Simulation summary

TlSnBr3 (space group R3c) was studied in r²SCAN (remark: doubtful: it relaxed to a cell whose proportions differ from the given one's by over 8%), where its average volume per atom equals 38.2 A^3/atom.
Within r²SCAN, Zr3S4 (space group Cmmm, #65) (remark: metallic, and in good metals electrons carry most of the heat) is found to have a B/G of 2.03, a longitudinal elastic wave velocity (v_l) of 5.93 km s⁻¹, a shear wave velocity of 3.23 km s⁻¹, an average sound velocity of 3.61 km s⁻¹, a Debye temperature (Θ_D) of 398 K and a minimum phonon thermal conductivity of 0.95 W m-1 K-1.
An interstitial H atom (H(i)) in SrSb2F12 (space group P-1, #2) was studied in r²SCAN+rVV10 with HSE06 band edges (remark: further charges may be stable), where its zero-phonon line energy E_ZPL for capture of a hole by the defect with charge -1 equals 5.07 eV, its lattice reorganization energy λ (h⁺ capture, initial q = -1) equals 1.76 eV, its mean phonon energy of the q → q + 1 hole-capture transition with q = -1 equals 47 meV, its HR factor S, lower limit (h⁺ capture, charge state -1) equals 37.7, its classical energy barrier for hole capture by multiphonon emission at charge -1 equals 1.55 eV and its luminescence peak if a centre of charge -1 captures a hole radiatively equals 3.31 eV.
Er on ZnTe(001) was studied in r²SCAN, where its interfacial energy σ equals -1.71 J m-2.
Within r²SCAN+rVV10, Os(10-10)/SnSe monolayer (remark: the sheet didn't stay whole) is found to have an energy per unit area to separate the interface into unrelaxed slabs of 3.30 J m-2, an equilibrium interlayer distance d_eq of 1.99 Å, a contact work function of 5.18 eV and a change in vacuum level upon adsorption of the 2D material of -0.837 eV.
LaYInGa (space group F-43m) was studied in r²SCAN, where its imaginary part of the dielectric constant due to interband transitions at 3 eV equals 11 and its imaginary part of the dielectric constant due to interband transitions at 5 eV equals 5.2.
K2CdBr4 (space group C2/m, #12) was studied in PET-OMAD-S (machine-learned potential), where its E_form equals -1.46 eV per atom.
Within r²SCAN with HSE06 band edges, a Eu dopant on a Mg site (Eu(Mg)) in Mg6SeS5 (space group C2/m, #12) (8j, frac. coords. 0.24 0.33 0.75) is found to have a ZPL (e⁻ capture at q = +1) of 2.11 eV, a reorganisation energy λ for electron capture by a centre of charge +1 of 0.36 eV, an average phonon energy for electron capture in charge state +1 of 41 meV, a lower bound on the Huang–Rhys factor S for electron capture in charge state +1 of 8.9, a classical barrier height E_b for radiationless electron capture at defect charge +1 of 2.10 eV and a peak emission energy E_em for electron capture at charge +1 (if radiative) of 1.75 eV.
The (110) face of Cd2OSe (space group Cmc2_1, #36) (slab thickness = 10.8 Å) was studied in HSEsol (remark: doubtful: this k-mesh is coarse for a metal), where its CBM depth below vacuum equals 4.67 eV.
A (110) thin film of CaScAu4 (thickness of about 10 Å, with substitution of the outermost Au by Pd) was studied in vdW-DF, where its electron work function equals 3.07 eV.
LiLuC2O6 (space group R-3, #148) (uniaxial ε_[0001] = +2.4%, ε_⊥ = 0) was studied in PBEsol, where its frequency of the lowest Γ-point optical mode (negative values denote imaginary frequencies) equals 88.16 cm⁻¹, its mean electronic dielectric constant ε_∞ equals 3.025, its direction-averaged n(0) equals 1.739 and its Δn (n_e − n_o) equals -0.235.
Within r²SCAN+rVV10, Na2SrUTe4 (space group I-4m2, #119) is found to have a magnetization M of 0.00 μ_B/atom.
Within r²SCAN, SrPd5Bi2 (space group Immm, #71) is found to have an average partial charge on strontium by Bader partitioning of 1.43 e, an average partial charge on palladium by Bader partitioning of -0.41 e and an average partial charge on bismuth by Bader partitioning of 0.31 e.
the HfO2/PtTl interface was studied in r²SCAN with HSE06 band edges (remark: a learned potential made the glass; doubtful), where its E_F − E_v at the interface equals 3.63 eV.
Sr2La3PaN6 (space group C2/m) was studied in r²SCAN, where its bandgap (r2SCAN, SOC not included) equals 0.99 eV.
MoCoNi2Si5 (space group I-4m2, #119) was studied in PBEsol (remark: without LO-TO splitting), where its highest Γ-point phonon frequency equals 411 cm⁻¹.